First-principles data

CaCsSb [P4/nmm]
functional: r2SCAN+rVV10
total magnetic moment per formula unit: 0.00 μB

rock-salt YTe [Fm-3m]
functional: r2SCAN+rVV10
total magnetic moment per formula unit: 0.00 μB

BiHoNi [F-43m]
functional: DFT-LDA
remark: other calculations of this phase find no net moment
total magnetic moment per formula unit: 3.86 μB

AlRh4Ta3 [P4/mmm]
functional: DFT (PBE)
total magnetic moment per formula unit: 0.00 μB